Computed values

CuMoF<sub>6</sub> (P3, no. 143); CHGNet 0.3.0 (machine-learned potential); energy relative to the R-3 ordering 37.59 meV/atom